{"compound": "monoclinic Mn2Ga3Se6", "space_group": "C2/m", "method": "r2SCAN+rVV10", "net moment per formula unit [μB]": 0.00}